First-principles data

According to r²SCAN+rVV10, Ca2Sn2SeS3 (I4/mmm) (face: (0 0 1)) has an A({001})/A_total from the Wulff construction of 15 %. According to HSE06 hybrid DFT, the ScCoH3 (100) surface (Cmcm) (5.2 Å slab) (remark: doubtful: it includes the strain energy of another functional's geometry) has a surface formation energy of 1.20 J/m^2. At the HSE06 hybrid DFT level, Cu2NiF5 (Cmcm) shows a computed bandgap energy of 0.00 eV. At the DD-RSH-CAM level, O_{N} in cubic ScN (remark: further charges may be stable) shows a (0/+) charge transition level above the VBM of 0.95 eV and a (0/+) charge transition level below the CBM of 0.00 eV. At the r2SCAN meta-GGA level, Na2BiAcF8 (Pmmm) shows a number of electrons in occupied 6s states per Bi atom of 1.9, a normalized first moment of the occupied Bi 6s projected density of states about the VBM of -7.09 eV, a number of electrons in occupied 6p states per Bi atom of 0.9, a normalized first moment of the occupied Bi 6p projected density of states about the VBM of -3.84 eV, a number of electrons in occupied 6d states per Ac atom of 0.8 and a normalized first moment of the occupied Ac 6d projected density of states about the VBM of -3.13 eV. According to r2SCAN meta-GGA, FeP4 (C2/c) has a number of electrons in occupied 3d states per Fe atom of 7.1, a normalized first moment of the occupied Fe 3d projected density of states about the VBM of -1.67 eV, a number of electrons in occupied 3p states per P atom of 3.4 and a normalized first moment of the occupied P 3p projected density of states about the VBM of -4.65 eV. According to r2SCAN meta-GGA, V3Mn2Ni (P4/mmm) has a magnetic moment of 0.30 μB/atom. According to r²SCAN with HSE06 band edges, O on As's site in Zn2Si2AsP3 (C2) (in the growth that favours it most) has a ΔEf(q = +1) with the Fermi energy at the VBM of 1.13 eV, a ΔEf(q = 0) with the Fermi energy at the VBM of 2.77 eV and a ΔEf(q = -1) with the Fermi energy at the VBM of 4.07 eV. At the r2SCAN meta-GGA level, CaNiGeSi (Cmcm) shows an EFG Vzz (Si) of -3.44 ×10²¹ V/m² and a ηQ(Si) of 0.31. At the r2SCAN meta-GGA level, La2GaSi (Amm2) shows a g(EF) of 0.50 per eV per atom. At the r²SCAN+SOC level, Ba substituting for Ca in Ca2CoC (I-42d) (1 in 12) (remark: doubtful: it includes the strain energy of another functional's geometry) shows a substitution energy E_sub of 0.54 eV. According to DFT-LDA, a neutral F vacancy (site 3 of 6) in AuSb2F12 (P-1) (30-atom cell) (remark: doubtful: a missing or small moment may come from starting with too little spin, or none) has a density of states within about 0.4 eV of the Fermi energy of 0.211 states/eV per atom. At the r²SCAN+U and HSE06 level, BiNiCrO5 (P-1) shows an ωLO,max of 906 1/cm. At the r2SCAN meta-GGA level, V5W4Mn (P4/mmm) shows a shortest V–Mn bond length of 2.62 Å and a shortest V–W bond length of 2.64 Å. At the rev-vdW-DF2 level, TiFe2Co2Au (Imm2) ((001)-plane biaxial strain: -1%) (remark: doubtful) shows a magnetic moment of 1.05 μB/atom. At the r2SCAN meta-GGA level, IrPdSn2 (Pmc2_1) shows a number of electrons in occupied 5p states per Sn atom of 2.5 and a centre of gravity of the occupied Sn 5p states with respect to the Fermi energy of -3.56 eV. According to r²SCAN with HSE06 band edges, N on Se's site in Cu2HfTe2Se (C2/m) has a (−/0) charge transition level above the VBM of 0.02 eV and a (−/0) charge transition level below the CBM of 0.86 eV. According to r²SCAN+rVV10, the Ga4SnSb2Se (001) surface (I-42m) (terminated by half a plane of Sb over 2 Ga, from the bulk band edges) has a surface electron affinity (EA) of 4.42 eV. According to the study of adsorption in the RPA (on RPBE's orbitals and r²SCAN's structures), the (110) surface of Rb3VSe4 (I-43m) (sites: 1) has an adsorption energy ΔE_ads of H at the random-phase approximation (RPA) level of 0.64 eV. According to r2SCAN meta-GGA, Ca2PdAuAs2 (P-6m2) has a number of electrons in occupied 4d states per Pd atom of 9.5, a centre of gravity of the occupied Pd 4d states with respect to the Fermi energy of -2.78 eV, a number of electrons in occupied 5d states per Au atom of 9.7, a centre of gravity of the occupied Au 5d states with respect to the Fermi energy of -4.96 eV, a number of electrons in occupied 4s states per As atom of 1.7 and a centre of gravity of the occupied As 4s states with respect to the Fermi energy of -11.00 eV. According to r²SCAN+rVV10, Fm-3m Pt(111) on Pnma SrCaSn(001) has a shortest film–substrate distance of 2.61 Å and an interface dipole (ID) of 3.06 eV. According to PET-OMATPES scaled to r²SCAN, in a cluster expansion on structures that the potential relaxed and DFT didn't, ScNi2Al (Fm-3m) (pair: Al Sc) has an order–disorder transition temperature from an MLIP-based cluster expansion scaled to DFT of 3050 K, an onset temperature of the fully disordered phase (DFT-scaled ML-potential cluster expansion) of 3240 K, an antisite concentration at 1000 K from a DFT-scaled cluster expansion of a machine-learned potential of 0.1 % and a chemical ordering energy from a cluster expansion fitted to a machine-learning potential and rescaled to DFT of 81 meV atom⁻¹. At the SevenNet-l3i5 (machine-learned potential) level, CsRb3S2 (P-4m2) shows a volume of 42.2 Å3/atom. At the r2SCAN meta-GGA level, ZnSc2F8 (C2/m) shows a number of electrons in occupied 3d states per Zn atom of 9.9, a normalized first moment of the occupied Zn 3d projected density of states about the VBM of -2.50 eV, a number of electrons in occupied 3d states per Sc atom of 1.0, a normalized first moment of the occupied Sc 3d projected density of states about the VBM of -3.01 eV, a number of electrons in occupied 2p states per F atom of 5.6 and a normalized first moment of the occupied F 2p projected density of states about the VBM of -2.32 eV.